Computed values

## La4CoZn2 [P21/m]
r²SCAN results
volume of the unit cell (14 atoms): 383.6 Å³

## Tl₂TeS₄ [I4/m]
PBEsol results
cell volume V (14 atoms): 372.1 Å³
volume per atom: 26.58 Å³

## ZnHgSe₂ [P3m1]
SevenNet-l3i5 (machine-learned potential) results
volume of the conventional unit cell: 108.6 Å³
number of atoms in the cell: 4
volume per atom: 27.15 Å³

## AlBaSi [P6̄m2]
PBE results
volume of the unit cell: 83.83 Å³
number of formula units Z: 1
volume per atom: 27.94 Å³

## Ga₃AlS₄Se₂ [Cm]
r²SCAN-L results
unit-cell volume: 493.5 Å³
number of formula units Z: 2

## Ni₂SmAs₂ [I4/mmm]
r²SCAN results
volume of the unit cell: 162.8 Å³
number of atoms in the cell: 10
volume per atom: 16.28 Å³

## RhCaO₃ [Cmcm]
PBEsol results
volume of the conventional unit cell (20 atoms): 218.2 Å³
volume per atom: 10.91 Å³

## BeCN₂ [I4̄2d]
MACE-MPA-0+D3(BJ) (machine-learned potential) results
conventional cell volume (32 atoms): 305.5 Å³

## CdMgO₂ [Pm]
PBEsol results
unit cell volume: 167.7 Å³
number of formula units Z: 3

## Au₃Hf [Pmmn]
r²SCAN results
cell volume V: 143.7 Å³
number of formula units Z: 2
volume per atom: 17.96 Å³

## ZnPt2In [Pmm2]
HSE06 results
unit cell volume: 64.37 Å³
number of formula units Z: 1
volume per atom: 16.09 Å³

## Ni₄TbC₄ [P4₂/nmc]
PBE results
cell volume (Z = 2): 173.0 Å³

## NbTiO₄ [P4̄2₁m]
MACE-MPA-0 (machine-learned potential) results
volume of the unit cell: 138.3 Å³
number of atoms in the cell: 12

## Al₃GaO₆ [R3̄]
LDA results
volume of the unit cell (hexagonal axes): 273.3 Å³
number of formula units Z: 3
volume per atom: 9.111 Å³

## Pt₂Si [P6₃/mmc]
PBEsol results
remark: doubtful: it relaxed to a cell whose proportions differ from the given one's by over 8%
volume of the conventional unit cell: 87.18 Å³
number of formula units Z: 2
volume per atom: 14.53 Å³

## InLi₃K₂O₄ [P1̄]
r²SCAN results
volume of the unit cell (20 atoms): 267.0 Å³
volume per atom: 13.35 Å³

## Cu₄LiNaK₂Se₄ [C2/m]
HISS results
unit cell volume: 512.2 Å³
number of atoms in the cell: 24

## ZrN [P6₃/mmc]
LDA results
volume of the unit cell (Z = 2): 48.33 Å³
volume per atom: 12.08 Å³

## K₂TeO₂F₄ [I4/m]
PBEsol results
cell volume: 297.5 Å³
number of formula units Z: 2

## hexagonal CuS
PET-OMat (a learned potential that was trained on PBE), at its own relaxed structure and not DFT's results
cell volume V: 205.2 Å³
number of atoms in the cell: 12

## Ga₂Nb₃Ta [Cmmm]
r²SCAN results
unit cell volume: 202.9 Å³
number of formula units Z: 2
volume per atom: 16.91 Å³

## Li2CdSiTe2S2 [C2]
r²SCAN results
conventional cell volume (16 atoms): 400.3 Å³
volume per atom: 25.02 Å³

## InHCl [I4/mmm]
LDA results
remark: doubtful: it relaxed to a cell whose proportions differ from the given one's by over 8%
cell volume V (12 atoms): 256.8 Å³
volume per atom: 21.40 Å³

## Ti2Ga [P63/mmc]
PET-OMAD-S (machine-learned potential) results
volume of the conventional unit cell: 93.28 Å³
number of atoms in the cell: 6

## L12 LaPd3 [Pm-3m]
r²SCAN results
unit cell volume (Z = 1): 74.78 Å³

## MnNb₃C [Cmcm]
r²SCAN results
unit-cell volume: 293.8 Å³
number of atoms in the cell: 20

## Pt₂NbTaS₆Se₂ [Cm]
GFN1-xTB (tight binding) results
unit-cell volume: 407.0 Å³
number of formula units Z: 2

## Al₁₀MgCa₄C₁₀ [R3m]
r²SCAN results
volume of the unit cell (hexagonal axes): 960.8 Å³
number of formula units Z: 3
volume per atom: 12.81 Å³

## Ti₂LaKO₆ [P4/mmm]
MACE-MPA-0+D3(BJ) (machine-learned potential) results
cell volume V: 119.7 Å³
number of formula units Z: 1
volume per atom: 11.97 Å³

## Au₈SF₆ [R3̄]
r²SCAN+D4 results
volume of the conventional unit cell (hexagonal axes): 721.8 Å³
number of formula units Z: 3

## CoPdNi2 [R3m]
MACE-MPA-0 (machine-learned potential) results
volume of the conventional unit cell (hexagonal axes): 147.0 Å³
number of atoms in the cell: 12

## vacancy-ordered double perovskite TiCs₂Cl₆
PBEsol results
cell volume V (36 atoms): 1048 Å³